DFT results

Crystal, Symmetry, Theory, Result
Sc₃RhCo₂, No. 123, PET-OMat-S (machine-learned potential), volume of the conventional unit cell 94.79 Å³; number of atoms in the cell 6; volume per atom 15.80 Å³
Er₄GeTe₃, No. 65, DFT (r2SCAN), volume of the conventional unit cell (Z = 2) 440.0 Å³; volume per atom 27.50 Å³